Pd₁₃Te₅ in No. 87 | r²SCAN | total magnetic moment 0.00 μB per formula unit
HfTiSe3 in R-3 | r2SCAN+rVV10 | total magnetic moment 0.00 μB per formula unit
TcCo2In4 in P4/mmm | r²SCAN | total magnetic moment 0.00 μB per formula unit
Sc4Os7Ge6 in Im-3m | r²SCAN | total magnetic moment 1.20 μB per formula unit
CrF₆Mo in No. 225 | GGA-PBE | total magnetic moment 0.00 μB per formula unit
LiEuUF8 in I-4 | r2SCAN+U | total magnetic moment 8.00 μB per formula unit
BaF₈Gd₂ in No. 12 | r²SCAN (remark: the magnetic order is undecided) | total magnetic moment 0.00 μB per formula unit
Au₄MnS₄ in No. 121 | PBEsol+SOC (remark: another spin order may be lower) | total magnetic moment 3.59 μB per formula unit
CaTe₈Y₆ in No. 225 | r2SCAN+rVV10 | total magnetic moment 0.00 μB per formula unit
InGaSb2 in I-42d | HSE06+D3 | total magnetic moment 0.00 μB per formula unit
Bi₂GeTe₄ in No. 160 | r2SCAN+D4 | total magnetic moment 0.00 μB per formula unit
C₈H₁₆I₄O₄U in No. 14 | r2SCAN+rVV10 | total magnetic moment 0.00 μB per formula unit
MnSeO4 in Cmcm | GGA-PBEsol (remark: other calculations of this phase find no net moment) | total magnetic moment 5.00 μB per formula unit
KCr24S36 in P-3m1 | r²SCAN (remark: the magnetic order is undecided) | total magnetic moment 35.00 μB per formula unit
AgBaFSe in No. 129 | r2SCAN+rVV10 | total magnetic moment 0.00 μB per formula unit
CrMn₅O₈ in No. 12 | r²SCAN | total magnetic moment 1.00 μB per formula unit
Sr2Li2CoO2S2 in I4/mmm | GGA-PBEsol (remark: another spin order may be lower) | total magnetic moment 1.88 μB per formula unit
CoMn₆Ru in No. 123 | r²SCAN | total magnetic moment 8.99 μB per formula unit
kappa-AlCFe₃ | GGA-PBEsol | total magnetic moment 2.89 μB per formula unit
MnO₄Pt in No. 2 | optB88-vdW+U | total magnetic moment 0.00 μB per formula unit
As₂BRb₃ in No. 15 | HSEsol | total magnetic moment 0.00 μB per formula unit
IrO₅Sb₂ in No. 60 | r2SCAN+rVV10 (remark: the magnetic order is undecided) | total magnetic moment 0.70 μB per formula unit
YRu2O6 in P-31m | r²SCAN | total magnetic moment 0.00 μB per formula unit
BeGe₂N₄₀Si₂₈ in No. 6 | r²SCAN | total magnetic moment 0.00 μB per formula unit